formula & symmetry & theory & result \\
\hline
Th4Ni3Ge & Pmm2 & r²SCAN & volume of the unit cell (8 atoms) 180.0 Å³ \\
orthorhombic NbCu$_{3}$S$_{2}$Te$_{2}$ & Cmm2, #35 & r²SCAN & conventional cell volume (Z = 2) 375.7 Å³ \\
ZrTiGeSi3 & C2 & r²SCAN & cell volume V 189.4 Å³; number of formula units Z 2 \\
trigonal BeHgMgS$_{3}$ & P3m1, #156 & PET-MAD-S 1.6+D3(BJ) (machine-learned potential) & cell volume V (12 atoms) 245.8 Å³ \\
orthorhombic CoMo & Pmma, #51 & r²SCAN & unit cell volume (Z = 2) 50.56 Å³ \\
tetragonal GaCuAg$_{2}$S$_{4}$ & I$\bar{4}$2m, #121 & r²SCAN & unit cell volume 329.0 Å³; number of atoms in the cell 16; volume per atom 20.56 Å³ \\
Mn & Im-3m & SevenNet-0 (machine-learned potential) & unit cell volume (2 atoms) 22.05 Å³; volume per atom 11.03 Å³ \\
LaRh3B2 & P6/mmm & r²SCAN & volume of the unit cell (6 atoms) 81.85 Å³ \\
hexagonal ThPbF$_{6}$ & P$\bar{6}$m2, #187 & r²SCAN+rVV10 & cell volume V 111.9 Å³; number of atoms in the cell 8 \\
tetragonal PtIr & P4/mmm, #123 & r²SCAN & unit cell volume 29.47 Å³; number of formula units Z 1 \\
BeAu & Pm-3m & r²SCAN & unit-cell volume (2 atoms) 25.56 Å³ \\
rhombohedral AlMgNaF$_{6}$ & R3, #146 & r²SCAN & cell volume V (hexagonal axes, Z = 3) 310.0 Å³ \\
hexagonal AlZn$_{3}$Ag$_{3}$ & P6$_{3}$/m, #176 & PBEsol & volume of the unit cell 212.9 Å³; number of atoms in the cell 14 \\
tetragonal MgCuCaSi$_{2}$ & I$\bar{4}$m2, #119 & r²SCAN & unit cell volume 183.8 Å³; number of formula units Z 2 \\
orthorhombic Pd$_{5}$Li$_{3}$ & Cmmm, #65 & r²SCAN & cell volume V (16 atoms) 223.8 Å³ \\
rhombohedral In$_{2}$Lu$_{2}$Te$_{3}$Se & R$\bar{3}$m, #166 & r²SCAN & unit cell volume (hexagonal axes) 1534 Å³; number of formula units Z 6 \\
cubic CaSi$_{2}$ & Fm$\bar{3}$m, #225 & LAK & conventional cell volume 295.6 Å³; number of atoms in the cell 12 \\
hexagonal VB$_{2}$ & - & LDA & unit cell volume 22.53 Å³; number of formula units Z 1 \\
tetragonal Be$_{2}$TiSi$_{2}$ & I4/mmm, #139 & PBEsol & unit cell volume 124.1 Å³; number of formula units Z 2 \\
trigonal PbSiGe$_{2}$ & P3m1, #156 & PBE & volume of the unit cell 218.3 Å³; number of formula units Z 2 \\
triclinic C$_{3}$H$_{13}$Cl$_{2}$N$_{3}$OPt & P$\bar{1}$, #2 & r²SCAN+rVV10 & cell volume V 443.9 Å³; number of atoms in the cell 46; volume per atom 9.650 Å³ \\
Na2Mn2SiSe6 & C2/m & r²SCAN & cell volume 496.5 Å³; number of formula units Z 2; volume per atom 22.57 Å³ \\
GeTiO3 & Pm-3m & PBEsol & unit-cell volume 56.69 Å³; number of atoms in the cell 5 \\
α-LaB$_{3}$O$_{6}$ & - & HSE06 & cell volume V 422.8 Å³; number of atoms in the cell 40 \\
rhombohedral Mo$_{3}$V$_{3}$Ge$_{2}$ & R32, #155 & LDA & cell volume V (hexagonal axes, Z = 3) 325.9 Å³ \\
orthorhombic HgSi$_{2}$H$_{6}$ & Pnnm, #58 & r²SCAN+D4 & unit-cell volume 256.0 Å³; number of atoms in the cell 18; volume per atom 14.22 Å³ \\
monoclinic PtSnTi$_{2}$Se$_{8}$ & P2/m, #10 & rVV10 & unit cell volume (12 atoms) 285.2 Å³; volume per atom 23.76 Å³ \\
CsH2PO4 & P21/m & r²SCAN+rVV10 & cell volume V 221.3 Å³; number of atoms in the cell 16; volume per atom 13.83 Å³ \\
NaCl-type SrTe & - & SCAN & volume of the conventional unit cell (8 atoms) 301.1 Å³ \\
rhombohedral Th$_{2}$CBr$_{2}$ & R$\bar{3}$m, #166 & r²SCAN+rVV10 & volume of the unit cell (hexagonal axes, 15 atoms) 390.9 Å³ \\
cubic PbSe$_{2}$ & Pa$\bar{3}$, #205 & PBEsol & cell volume 364.6 Å³; number of formula units Z 4; volume per atom 30.39 Å³ \\
Ni2InAlO5 & P63/mmc & PBE+U & conventional cell volume (18 atoms) 206.8 Å³; volume per atom 11.49 Å³ \\